Computed values

Rh5Sc2B2Sb (P4/mbm, tetragonal) | r2SCAN | occupation n_3d per Sc atom 1.7 | Sc 3d-band center vs. EF (occupied states) -3.11 eV | occupation n_4d per Rh atom 8.3 | Rh 4d-band center vs. EF (occupied states) -3.48 eV | occupation n_2p per B atom 2.5 | B 2p-band center vs. EF (occupied states) -4.61 eV
SnTi6N (R-3m, rhombohedral) | r2SCAN | occupation n_3d per Ti atom 2.9 | Ti 3d-band center vs. EF (occupied states) -1.47 eV | occupation n_5s per Sn atom 1.3 | Sn 5s-band center vs. EF (occupied states) -8.46 eV | occupation n_5p per Sn atom 3.3 | Sn 5p-band center vs. EF (occupied states) -3.12 eV
SnHgBaSe4 (Ama2, orthorhombic) | r2SCAN+rVV10 | occupation n_5p per Ba atom 6.0 | occupied Ba 5p band center relative to the valence band maximum -12.26 eV | occupation n_5d per Hg atom 10 | occupied Hg 5d band center relative to the valence band maximum -6.14 eV | occupation n_5s per Sn atom 1.3 | occupied Sn 5s band center relative to the valence band maximum -7.80 eV
ZnMnSb (P21/m, monoclinic) | r2SCAN | occupation n_5p per Sb atom 4.2 | Sb 5p-band center vs. EF (occupied states) -3.58 eV
SnBaS3 (Cmcm, orthorhombic) | r2SCAN+rVV10 | occupation n_5p per Ba atom 6.0 | occupied Ba 5p band center relative to the valence band maximum -12.05 eV | occupation n_5s per Sn atom 1.2 | occupied Sn 5s band center relative to the valence band maximum -8.02 eV | occupation n_5p per Sn atom 2.0 | occupation n_3p per S atom 4.9
Zn2Cs2Si8O19 (C2, monoclinic) | r2SCAN | occupation n_2p per O atom 5.2 | occupied O 2p band center relative to the valence band maximum -3.05 eV
Ag3Sr2 (Cmcm, orthorhombic) | r2SCAN | occupation n_4d per Ag atom 9.9 | Ag 4d-band center vs. EF (occupied states) -4.95 eV
Cu3Ca2 (Immm, orthorhombic) | r2SCAN | occupation n_3d per Cu atom 9.8 | Cu 3d-band center vs. EF (occupied states) -3.10 eV
Ga3InZn2 (C2/m, monoclinic) | r2SCAN | occupation n_4s per Ga atom 1.3 | Ga 4s-band center vs. EF (occupied states) -6.13 eV | occupation n_4p per Ga atom 2.3 | Ga 4p-band center vs. EF (occupied states) -3.71 eV
C6H16Cl2CuN8O2S2 (P21/c, monoclinic) | r2SCAN+rVV10 | occupation n_2p per N atom 3.4 | occupied N 2p band center relative to the valence band maximum -6.37 eV | occupation n_1s per H atom 0.5 | occupied H 1s band center relative to the valence band maximum -6.72 eV | occupation n_3p per S atom 4.3 | occupied S 3p band center relative to the valence band maximum -2.32 eV
K2GeF6 (P-3m1, trigonal) | r2SCAN | occupation n_2p per F atom 5.6 | occupied F 2p band center relative to the valence band maximum -1.32 eV
Na6O(AsO4)Br (F-43m) | r2SCAN | occupation n_4s per As atom 0.5 | occupied As 4s band center relative to the valence band maximum -8.82 eV | occupation n_4p per As atom 1.2 | occupied As 4p band center relative to the valence band maximum -5.32 eV | occupation n_2p per O atom 5.2 | occupied O 2p band center relative to the valence band maximum -2.44 eV
AuAgCaSi2 (I-4m2, tetragonal) | r2SCAN | occupation n_4d per Ag atom 9.8 | Ag 4d-band center vs. EF (occupied states) -5.57 eV | occupation n_5d per Au atom 9.6 | Au 5d-band center vs. EF (occupied states) -5.40 eV | occupation n_3p per Si atom 3.4 | Si 3p-band center vs. EF (occupied states) -3.42 eV
Mg3Sc2La (P4/mmm, tetragonal) | r2SCAN | occupation n_5d per La atom 2.8 | La 5d-band center vs. EF (occupied states) -1.07 eV | occupation n_4f per La atom 0.1 | La 4f-band center vs. EF (occupied states) -0.62 eV | occupation n_3d per Sc atom 2.1 | Sc 3d-band center vs. EF (occupied states) -0.86 eV
BaIr(PO4)2 (C2/m) | r2SCAN | occupation n_2p per O atom 5.0 | occupied O 2p band center relative to the valence band maximum -4.47 eV
In2HgTe2Se2 (P1, triclinic) | r2SCAN+rVV10 | occupation n_5d per Hg atom 10 | occupied Hg 5d band center relative to the valence band maximum -6.66 eV | occupation n_5s per In atom 1.1 | occupied In 5s band center relative to the valence band maximum -5.92 eV | occupation n_5p per In atom 1.7 | occupation n_5s per Te atom 1.8
AgPdY (I4mm, tetragonal) | r2SCAN | occupation n_4d per Y atom 2.1 | Y 4d-band center vs. EF (occupied states) -2.19 eV | occupation n_4d per Pd atom 9.4 | Pd 4d-band center vs. EF (occupied states) -2.73 eV | occupation n_4d per Ag atom 9.8 | Ag 4d-band center vs. EF (occupied states) -5.10 eV
Cu3K3P2 (R-3m, rhombohedral) | r2SCAN | occupation n_3p per K atom 6.0 | occupied K 3p band center relative to the valence band maximum -14.57 eV | occupation n_3d per Cu atom 9.8 | occupied Cu 3d band center relative to the valence band maximum -2.13 eV | occupation n_3p per P atom 4.5 | occupied P 3p band center relative to the valence band maximum -2.09 eV
Rh2GaAs (P21/c) | r2SCAN | occupation n_4d per Rh atom 8.3 | Rh 4d-band center vs. EF (occupied states) -2.62 eV | occupation n_4s per Ga atom 1.2 | Ga 4s-band center vs. EF (occupied states) -6.46 eV | occupation n_4p per Ga atom 1.9 | Ga 4p-band center vs. EF (occupied states) -3.26 eV
Bi4ThAc2La (P2/m, monoclinic) | r2SCAN+rVV10 | occupation n_5d per La atom 2.0 | occupation n_4f per La atom 0.2 | La 4f-band center vs. EF (occupied states) -1.73 eV | occupation n_6d per Ac atom 2.0 | occupation n_5f per Ac atom 0.3 | Ac 5f-band center vs. EF (occupied states) -3.23 eV
formicaite (C2H2CaO4) | r2SCAN+rVV10 | occupation n_1s per H atom 0.8 | occupied H 1s band center relative to the valence band maximum -5.13 eV | occupation n_2p per C atom 1.9 | occupied C 2p band center relative to the valence band maximum -5.52 eV | occupation n_2p per O atom 4.8 | occupied O 2p band center relative to the valence band maximum -2.59 eV
NbV2Ga2 (C2/m) | r2SCAN | occupation n_4p per Ga atom 2.3 | Ga 4p-band center vs. EF (occupied states) -3.01 eV
Pa2ThNa2Te6 (C2/m, monoclinic) | r2SCAN+rVV10 | occupation n_5s per Te atom 1.7 | Te 5s-band center vs. EF (occupied states) -11.55 eV | occupation n_5p per Te atom 4.5 | Te 5p-band center vs. EF (occupied states) -3.18 eV
Nb12PtGa3 (Pmmm) | r2SCAN | occupation n_4d per Nb atom 4.2 | Nb 4d-band center vs. EF (occupied states) -2.02 eV | occupation n_5d per Pt atom 8.7 | Pt 5d-band center vs. EF (occupied states) -4.57 eV | occupation n_4s per Ga atom 1.0 | Ga 4s-band center vs. EF (occupied states) -7.11 eV